Task: estimate the r2SCAN+rVV10 result for orthorhombic La$_{7}$C$_{2}$Bi$_{3}$ in #65.
Answer: energy above the convex hull 30 meV atom⁻¹, cohesive energy (E$_{coh}$) 5.14 eV per atom, total DOS at the Fermi energy 0.60 per eV per atom, unrenormalized Sommerfeld coefficient γ$_{0}$ 16.9 mJ/(mol K²), crystallographic density D$_{x}$ 7.77 g cm⁻³ and E$_{form}$ (SOC) -0.737 eV per atom

Q: What does r2SCAN+rVV10 give for La2PdSb2 in P63mc?
A: The energy above the convex hull is 1 meV atom⁻¹, the cohesive energy (E$_{coh}$) is 5.06 eV per atom, the total DOS at the Fermi energy is 0.11 per eV per atom, the unrenormalized Sommerfeld coefficient γ$_{0}$ is 1.30 mJ/(mol K²), the crystallographic density D$_{x}$ is 7.18 g cm⁻³ and the E$_{form}$ (SOC) is -1.365 eV per atom.

Q: What does r2SCAN+rVV10 give for YbYSe3 in Cmcm?
A: The energy above the convex hull is 49 meV atom⁻¹, the cohesive energy (E$_{coh}$) is 4.96 eV per atom, the total DOS at the Fermi energy is 0.36 per eV per atom, the unrenormalized Sommerfeld coefficient γ$_{0}$ is 4.25 mJ/(mol K²), the crystallographic density D$_{x}$ is 6.59 g cm⁻³ and the E$_{form}$ (SOC) is -2.039 eV per atom.

Q: What does r2SCAN+rVV10 give for monoclinic Cu$_{2}$Sb in #12?
A: The energy above the convex hull is 89 meV atom⁻¹, the cohesive energy (E$_{coh}$) is 3.60 eV per atom, the total DOS at the Fermi energy is 0.31 per eV per atom, the unrenormalized Sommerfeld coefficient γ$_{0}$ is 2.22 mJ/(mol K²), the crystallographic density D$_{x}$ is 8.22 g cm⁻³ and the E$_{form}$ (SOC) is 0.091 eV per atom.
Measurements on Cu2Sb (P4/nmm) find a formation enthalpy of -2.75 kcal/mol. Measurements on Cu2Sb (cuprostibite, P4/nmm) find a density of 8.42 g/cm³ (calculated from cell, natural mineral, X-ray).

Task: estimate the r2SCAN+rVV10 result for orthorhombic UHfS$_{4}$ in #74.
Answer: energy above the convex hull 72 meV atom⁻¹, cohesive energy (E$_{coh}$) 5.90 eV per atom, total DOS at the Fermi energy 0.20 per eV per atom, unrenormalized Sommerfeld coefficient γ$_{0}$ 2.76 mJ/(mol K²), crystallographic density D$_{x}$ 5.77 g cm⁻³ and E$_{form}$ (SOC) -1.731 eV per atom

Task: estimate the r2SCAN result for monoclinic Ba$_{2}$PdAg in #11.
Answer: energy above the convex hull 1 meV atom⁻¹, cohesive energy (E$_{coh}$) 3.19 eV per atom, total DOS at the Fermi energy 0.61 per eV per atom, unrenormalized Sommerfeld coefficient γ$_{0}$ 5.80 mJ/(mol K²) and crystallographic density D$_{x}$ 6.07 g cm⁻³

Q: What does r2SCAN give for tetragonal ZrNbN in #129?
A: The energy above the convex hull is 42 meV atom⁻¹, the cohesive energy (E$_{coh}$) is 6.90 eV per atom, the total DOS at the Fermi energy is 0.46 per eV per atom, the unrenormalized Sommerfeld coefficient γ$_{0}$ is 3.24 mJ/(mol K²) and the crystallographic density D$_{x}$ is 7.58 g cm⁻³.

Q: What does r2SCAN give for tetragonal Ti$_{3}$Mo$_{2}$Ni in #123?
A: The energy above the convex hull is 54 meV atom⁻¹, the cohesive energy (E$_{coh}$) is 5.16 eV per atom, the total DOS at the Fermi energy is 1.03 per eV per atom, the unrenormalized Sommerfeld coefficient γ$_{0}$ is 14.52 mJ/(mol K²) and the crystallographic density D$_{x}$ is 7.29 g cm⁻³.

Q: What does r2SCAN+U give for monoclinic Cs$_{2}$UW$_{3}$O$_{12}$ in #10?
A: The energy above the convex hull is 19 meV atom⁻¹, the total DOS at the Fermi energy is 0.07 per eV per atom, the unrenormalized Sommerfeld coefficient γ$_{0}$ is 3.1 mJ/(mol K²), the crystallographic density D$_{x}$ is 7.01 g cm⁻³ and the Fermi-level DOS including spin-orbit effects is 0.09 per eV per atom.

Q: What does r2SCAN give for orthorhombic Pd$_{5}$GaAl$_{2}$ in #55?
A: The energy above the convex hull is 6 meV atom⁻¹, the cohesive energy (E$_{coh}$) is 4.59 eV per atom, the total DOS at the Fermi energy is 0.38 per eV per atom, the unrenormalized Sommerfeld coefficient γ$_{0}$ is 7.12 mJ/(mol K²) and the crystallographic density D$_{x}$ is 9.47 g cm⁻³.

Task: estimate the r2SCAN result for WPd3 in Pmmn.
Answer: energy above the convex hull 77 meV atom⁻¹, cohesive energy (E$_{coh}$) 5.08 eV per atom, total DOS at the Fermi energy 0.62 per eV per atom, unrenormalized Sommerfeld coefficient γ$_{0}$ 5.84 mJ/(mol K²), crystallographic density D$_{x}$ 14.11 g cm⁻³ and E$_{form}$ (SOC) -0.007 eV per atom

Q: What does r2SCAN give for tetragonal SrMnFeC$_{2}$ in #119?
A: The energy above the convex hull is 105 meV atom⁻¹, the cohesive energy (E$_{coh}$) is 4.99 eV per atom, the total DOS at the Fermi energy is 0.21 per eV per atom, the unrenormalized Sommerfeld coefficient γ$_{0}$ is 2.50 mJ/(mol K²) and the crystallographic density D$_{x}$ is 5.46 g cm⁻³.